crystal  space group  theory  result
chalcopyrite lithium indium telluride  -  DFT-r2SCAN  unit cell volume 534.4 Å³; number of formula units Z 4
wurtzite gallium arsenide  -  GFN1-xTB (tight binding)  unit-cell volume 96.28 Å³; number of atoms in the cell 4
Nb2Pt3Zn  P4/mmm  DFT-HSE06  cell volume 92.38 Å³; number of formula units Z 1
TaPdSi  Pnma  DFT-r2SCAN  volume of the conventional unit cell 179.0 Å³; number of formula units Z 4
CdSiO3 (cadmium metasilicate)  R-3  DFT-HSE06  unit cell volume (hexagonal axes, 30 atoms) 309.5 Å³
Pb2Si4CGe5  R3  PET-OMat-S (machine-learned potential)  cell volume V (hexagonal axes, Z = 3) 772.2 Å³; volume per atom 21.45 Å³
MgZn3O4  R3m  DFT-PBEsol  unit cell volume (hexagonal axes) 284.4 Å³; number of formula units Z 3; volume per atom 11.85 Å³
SrRu2SiP  I4mm  rev-vdW-DF2  unit cell volume (Z = 2) 178.7 Å³
NH4Br2  I4mm  r²SCAN+rVV10  cell volume (84 atoms) 1389 Å³; volume per atom 16.54 Å³
HfMn4As2  P42/mnm  SevenNet-l3i5 (machine-learned potential)  conventional cell volume 191.9 Å³; number of atoms in the cell 14
6H-SiC  P63mc  DFT-HSE06  unit cell volume (12 atoms) 123.4 Å³
CsSi3P2  C2/m  r²SCAN+rVV10  unit-cell volume (24 atoms) 572.4 Å³
Al5As2Sb3  Imm2  DFT-PBEsol  unit cell volume 529.5 Å³; number of atoms in the cell 20; volume per atom 26.48 Å³
MgZrAuAg  F-43m  DFT-PBEsol  conventional cell volume 293.4 Å³; number of formula units Z 4
Zn4TeI6  F-43m  DFT-r2SCAN  cell volume (Z = 4) 1777 Å³
Sr2MnFeO6  Fm-3m  optB88-vdW  conventional cell volume (Z = 4) 451.5 Å³
NaLa2OsO6  P21/c  DFT-r2SCAN  unit cell volume 269.2 Å³; number of formula units Z 2
Ag6Al  C2/m  DFT-r2SCAN  cell volume (Z = 2) 237.2 Å³
Ti2CuAl  P4/mmm  EAM (force field)  cell volume V (4 atoms) 64.08 Å³
CaN6  Fddd  SevenNet-0 (machine-learned potential)  unit cell volume 767.4 Å³; number of atoms in the cell 56
Lu2Ni2GaGe3  Amm2  DFT-PBEsol  cell volume V (Z = 2) 266.4 Å³
Tl-2212 (Tl-2212)  -  vdW-DF2  conventional cell volume (Z = 2) 483.3 Å³
Fe2CdSi  P4/mmm  WC  unit cell volume 50.94 Å³; number of atoms in the cell 4; volume per atom 12.73 Å³
Cu  Fm-3m  DFT-r2SCAN  conventional cell volume 45.84 Å³; number of atoms in the cell 4
C18H15NO2  P2_1  MACE-MPA-0+D3(BJ) (machine-learned potential)  volume of the conventional unit cell (72 atoms) 701.3 Å³; volume per atom 9.740 Å³
PbTi2GeO6  P4mm  rev-vdW-DF2  cell volume (Z = 1) 130.2 Å³
PdZnIn4  P4/mmm  DFT (LDA)  volume of the unit cell (6 atoms) 126.0 Å³
Tm5Ir3  P6_3/mcm  DFT-r2SCAN  cell volume V 351.4 Å³; number of atoms in the cell 16; volume per atom 21.96 Å³
β-tungsten diphosphide  -  PET-MAD-S 1.6 (machine-learned potential)  cell volume V 177.8 Å³; number of atoms in the cell 12
Sc2Ni2Sn  P4/mbm  SevenNet-0 (machine-learned potential)  unit cell volume 171.5 Å³; number of atoms in the cell 10; volume per atom 17.15 Å³
LiBaSb  P63/mmc  DFT-r2SCAN  cell volume 192.8 Å³; number of atoms in the cell 6
BaCa3Ge8  R32  r²SCAN+rVV10+SOC  unit-cell volume (hexagonal axes) 878.4 Å³; number of formula units Z 3; volume per atom 24.40 Å³